{"formula": "In2SiS5", "sg": "Pc, No. 7", "xc": "r2SCAN+rVV10", "net magnetic moment [μB/atom]": 0.00}
{"formula": "Mg2Cu", "sg": "P6_3/mmc, No. 194", "case": "with the lattice vectors of Mg2Pd", "xc": "r2SCAN", "mean distance to the nearest neighbour [Å]": 2.718, "mean distance from the Cu site to its 11 nearest neighbours [Å]": 2.882}
{"formula": "lanthanum oxyhydride (LaHO)", "sg": "P4/nmm, No. 129", "xc": "r2SCAN+rVV10", "net magnetic moment [μB/atom]": 0.00}
{"formula": "RbHTe", "sg": "Amm2, No. 38", "xc": "r2SCAN+rVV10", "hole mass (along a) [m_e]": 0.62, "hole mass (along c) [m_e]": 3.3, "hole mass (along b) [m_e]": 3.4}
{"formula": "ReFeGe", "sg": "P6_3/mmc, No. 194", "xc": "WC", "net magnetic moment [μB/atom]": 0.67}
{"formula": "SrCa2SbN", "sg": "P4/mmm, No. 123", "case": "electrons", "xc": "r2SCAN with spin–orbit coupling", "remark": "The undoped crystal's own electrons and holes change the coefficient by 10 μV/K or more up to 10¹⁸ per cm³ at 600 K and up to 10¹⁹ at 900 K, and the second set's often at heavier doping and lower temperature too. Those values hang on the gap, and on giving electrons and holes the same relaxation time. r2SCAN usually makes a gap too narrow. HSE06 gives these bands a gap of 0.87 eV", "Seebeck coefficient at 600 K (doping 1e+18 per cm³) [μV/K]": -477, "Seebeck coefficient at 600 K (doping 1e+19 per cm³) [μV/K]": -302, "Seebeck coefficient at 600 K (doping 1e+20 per cm³) [μV/K]": -132}
{"formula": "TlAg2MoCl8", "sg": "P-1, No. 2", "xc": "r2SCAN+U+rVV10", "hole density of states mass [m_e]": 8.9, "effective density of valence states at 300 K [per cm³]": 6.7e+20, "distance to the next valence band of its spin [eV]": 0.00}
{"formula": "ZrGeO4(001) (I4_1/a)/Ca3SnO(100) (Pm-3m) junction", "xc": "r2SCAN+rVV10", "work of separation [J/m²]": 1.05, "shortest distance across [Å]": 1.78, "interface dipole [eV]": 1.24}
{"formula": "wurtzite gallium nitride", "case": "Va(Ga)-mediated Hf(Ga) diffusion, -2 charge state", "xc": "r2SCAN", "remark": "this method missed its lab check", "migration barrier (within the (0 0 1) plane) [eV]": 2.51}
{"formula": "Na2Ca3Al2F14", "sg": "I213", "observed": "density 2.974 g/cm³ (verneite, from unit cell and empirical formula of natural sample, X-ray density)", "xc": "r2SCAN", "shear modulus [GPa]": 29.2, "Young's modulus [GPa]": 75.9, "Poisson ratio": 0.30, "density [g/cm³]": 3.04, "hydrostatic bulk modulus [GPa]": 62.4, "universal anisotropy index": 0.09}
{"formula": "Zn5In2S8", "sg": "I-4m2, No. 119", "xc": "r2SCAN", "remark": "signs depend on the cell's orientation", "second-harmonic coefficient (d31) [pm/V]": 15.1}
{"formula": "monoclinic Cu2SiS3", "observed": "density 3.63 g/cm³ (low-temperature)", "xc": "r2SCAN", "density [g/cm³]": 4.00, "energy above competing phases [meV/atom]": 6, "cohesive energy [eV/atom]": 4.10}
{"formula": "SrSbSe2F", "sg": "P4/nmm, No. 129", "xc": "r2SCAN+rVV10", "interband ε2 (3 eV)": 3.5, "interband ε2 (5 eV)": 2.5}
{"formula": "Al4C2SeS", "sg": "I-4, No. 82", "case": "Cr(Al) center", "xc": "r2SCAN, against HSE06's band edges", "defect's donor level, below the conduction-band bottom [eV]": 0.82, "defect's acceptor level, above the valence-band top [eV]": 2.26, "defect's deepest level, from the nearer band edge [eV]": 0.82}
{"formula": "BaSb2Se4", "sg": "P2_1/c, No. 14", "xc": "r2SCAN+rVV10", "shear modulus [GPa]": 15.3, "Young's modulus [GPa]": 39.4, "Poisson ratio": 0.29, "density [g/cm³]": 5.59, "hydrostatic bulk modulus [GPa]": 30.6, "universal anisotropy index": 0.37}
{"formula": "YPd2Ga3", "sg": "P6/mmm, No. 191", "xc": "r2SCAN", "wavelength (dip in reflectance) [nm]": 440, "reflectance (dip in reflectance) [%]": 38}
{"formula": "ZrTaPt6", "sg": "P6_3/mmc, No. 194", "xc": "G₀W₀@r2SCAN", "lifetime of electrons at 2 eV by G0W0 [fs]": 8.0, "inelastic mean free path of electrons at 2 eV by G0W0 [nm]": 2.0, "inelastic mean free path of electrons at 5 eV by G0W0 [nm]": 0.9, "lifetime of holes at 2 eV by G0W0 [fs]": 12.9, "inelastic mean free path of holes at 2 eV by G0W0 [nm]": 3.9}
{"formula": "Ba2Au4In3Ge", "sg": "P-4m2, No. 115", "xc": "r2SCAN", "plasma frequency [eV]": 4.08, "rms Fermi velocity [×10⁵ m/s]": 5.50, "resistivity times mean free path [×10⁻¹⁶ Ω m²]": 17.5, "lowest plasma frequency [eV]": 2.41, "highest plasma frequency [eV]": 4.69, "resistivity times mean free path along best axis [×10⁻¹⁶ Ω m²]": 13.0}
{"formula": "Sc4GaS2", "sg": "Cmcm, No. 63", "xc": "r2SCAN", "plasma frequency [eV]": 2.43, "rms Fermi velocity [×10⁵ m/s]": 2.63, "resistivity times mean free path [×10⁻¹⁶ Ω m²]": 23.0, "lowest plasma frequency [eV]": 1.71, "highest plasma frequency [eV]": 2.97, "resistivity times mean free path along best axis [×10⁻¹⁶ Ω m²]": 15.9}
{"formula": "NaGaTeSe", "sg": "Cc", "xc": "r2SCAN+rVV10", "electron mass (along b) [m_e]": 0.22, "electron mass (at 20° from c) [m_e]": 0.24, "electron mass (at 20° from the normal to the bc plane) [m_e]": 0.29}
{"formula": "C6H4Cl3CsN2O3", "sg": "P21/m", "xc": "r2SCAN", "r2SCAN gap without the coupling [eV]": 3.68}
{"formula": "BaPt2Ga2", "sg": "I4/mmm, No. 139", "xc": "PBEsol", "lowest optical phonon at the zone centre (negative if imaginary) [cm⁻¹]": 76.24, "resistivity from phonons at 300 K (in the basal plane) [μΩ cm]": 18.45, "resistivity from phonons at 300 K (along c) [μΩ cm]": 44.14, "electron-phonon coupling constant λ": 0.572, "electrons' mean free path at 300 K [nm]": 5.307}
{"formula": "CsCl-type MgRh", "sg": "Pm-3m, No. 221", "xc": "r2SCAN", "rms displacement along one axis at 298 K (Mg) [Å]": 0.084, "rms displacement along one axis at 298 K (Rh) [Å]": 0.081}
{"formula": "NbIr(101) (P4/mmm) on HfSe2(0001) (P-3m1)", "xc": "r2SCAN+rVV10 with HSE06 band edges", "remark": "this method failed a lab check: a barrier's change between two metals on one substrate", "electron barrier [eV]": 0.17, "hole barrier [eV]": 0.83}